First-principles data

| crystal | space group | method | cell volume per atom [Å^3/atom] |
|---|---|---|---|
| Co2Ni8Rh | C2/m, monoclinic | r²SCAN | 10.9 |